compound & space group & functional & result \\
\hline
C$_{9}$H$_{9}$NO$_{5}$S & P$\bar{1}$, No. 2 & r2SCAN+rVV10 & electric field gradient V$_{zz}$ at N 2.55 ×10²¹ V/m²; asymmetry parameter of the electric field gradient at N 0.45; N NQCC (absolute value) 1.26 MHz; highest N NQR frequency 1.09 MHz; electric field gradient V$_{zz}$ at S 7.77 ×10²¹ V/m²; asymmetry parameter of the electric field gradient at S 0.03 \\
CdKBr$_{2}$Cl & P2$_{1}$/m, No. 11 & r2SCAN+rVV10 & electric field gradient V$_{zz}$ at Cl 10.3 ×10²¹ V/m²; asymmetry parameter of the electric field gradient at Cl 0.14; Cl NQCC (absolute value) 20.4 MHz; highest Cl NQR frequency 10.2 MHz \\
rubidium gold mercury oxide (Rb$_{8}$Au$_{2}$HgO) & P$\bar{1}$, No. 2 & r²SCAN & electric field gradient V$_{zz}$ at O 1.34 ×10²¹ V/m²; asymmetry parameter of the electric field gradient at O 0.94; O NQCC (absolute value) 0.828 MHz; highest O NQR frequency 0.221 MHz \\
NbCuP2 & Pnma & r²SCAN & electric field gradient V$_{zz}$ at Nb -1.85 ×10²¹ V/m²; asymmetry parameter of the electric field gradient at Nb 0.99; Nb NQCC (absolute value) 14.3 MHz; highest Nb NQR frequency 2.18 MHz; electric field gradient V$_{zz}$ at Cu -0.69 ×10²¹ V/m²; asymmetry parameter of the electric field gradient at Cu 0.84 \\